Computed values

crystal; space group; functional; result
SrZnO2; P3121; r2SCAN meta-GGA; "n (E ⊥ c) 1.905; refractive index for light polarized along the c axis 1.911"
LaPdAs; P-6m2; r2SCAN meta-GGA; "Bader partial charge averaged over La sites 1.65 e; Bader partial charge averaged over Pd sites -0.69 e; Bader partial charge averaged over As sites -0.96 e"